DFT results

1. monoclinic BC₂N (Pm, monoclinic): r2SCAN+rVV10 net magnetization 0.0 μ_B/atom
2. rhombohedral NaGeBr₃ (R3̄, rhombohedral): DFT (r2SCAN) net magnetization 0.0 μ_B/atom
3. monoclinic FeCrBr₄ (Pc, monoclinic): r2SCAN+U+rVV10 net magnetization 0.0 μ_B/atom
4. monoclinic NaCoTiO₄ (P2₁/m, monoclinic): DFT (r2SCAN) net magnetization 0.0 μ_B/atom
5. orthorhombic SrPtRh₂O₆ (Cmmm, orthorhombic): DFT (r2SCAN) net magnetization 0.1 μ_B/atom
6. tetragonal Y₃Pt₃BiSb₂ (I4̄m2, tetragonal): DFT (PBE) net magnetization 0.0 μ_B/atom
7. TiCrB4 (Immm): DFT (r2SCAN) net magnetization 0.3 μ_B/atom
8. orthorhombic Cu₂Si₃P₅ (Imm2, orthorhombic): DFT (r2SCAN) net magnetization 0.0 μ_B/atom
9. trigonal Ti₂AuB₃ (P3̄m1, trigonal): DFT (r2SCAN) net magnetization 0.0 μ_B/atom
10. trigonal YThPd₂Sn₂ (P3m1, trigonal): DFT (r2SCAN) net magnetization 0.0 μ_B/atom
11. orthorhombic RbCaBr₃ (Pnma, orthorhombic): DFT (r2SCAN) net magnetization 0.0 μ_B/atom
12. orthorhombic UBC (Cmcm, orthorhombic): DFT (r2SCAN) net magnetization 0.0 μ_B/atom